According to DFT (r2SCAN), Mg2IrTcO6 (space group P21/c, No. 14) has an energy of formation of -1.9 eV per atom.
At the DFT (r2SCAN) level, Ba2Pt3O8 (space group R-3m, No. 166) shows an energy of formation of -1.4 eV per atom.
At the DFT (r2SCAN) level, Cu2ZrSi (space group Cmcm) shows an energy of formation of -0.5 eV per atom.
According to r²SCAN+rVV10, CoMn2S3 (space group P-4m2) has an energy of formation of -0.9 eV per atom.